According to LDA, BaCaSe3Zn (No. 63) has a calculated widest gap near the Fermi level of 2.011 eV and a calculated gap between filled and empty levels of 2.011 eV. At the HSE06 level, AlCNbZr (No. 187) shows a calculated band gap of 0.00 eV. According to PBEsol, GeO8P2Sr (No. 12) (uniaxial strain ε = +0.5% along [010]) has a lowest optical phonon at the zone centre (negative if imaginary) of 38.08 cm⁻¹, a mean electronic relative permittivity of 3.019 and a long-wavelength refractive index (mean over directions) of 1.737. According to r2SCAN+U, Ca15Ir4NiO24 (No. 3) has a sizes of spin moments (with spin-orbit coupling, Ni) of 1.66 μB and a net spin moment (with spin-orbit coupling) of 1.39 μB per formula unit. According to PBEsol, Al5AsPSb3 (No. 44) (under an applied pressure of 2 GPa) (remark: doubtful) has a static permittivity of 12.5. At the r2SCAN+rVV10 with HSE06 band edges level, a Mg-for-Sb substitution (MgSb) in Sb2Se3 (antimony triselenide) (No. 12) (4i site at (0.3, 0, 0.86), under the growth conditions most favorable for the defect) shows a formation energy with Fermi level at valence band top (charge +1) of 0.81 eV, a formation energy with Fermi level at valence band top (charge 0) of 0.17 eV and a formation energy with Fermi level at valence band top (charge -1) of 0.17 eV. According to r2SCAN, Li2TeO4 (lithium tellurate) (No. 91) has a bulk over shear modulus of 1.63, a longitudinal sound speed of 5.50 km/s, a transverse sound speed of 3.20 km/s, a mean sound speed of 3.55 km/s, a Debye temperature of 477 K and a minimum lattice thermal conductivity of 1.4 W/(m K). According to r2SCAN shifted to the HSE06 gap + spin-orbit coupling, Br8K3Tl5 (No. 166) has a refractive index at 589 nm (across c) of 2.10 and a refractive index at 589 nm (along c) of 2.11.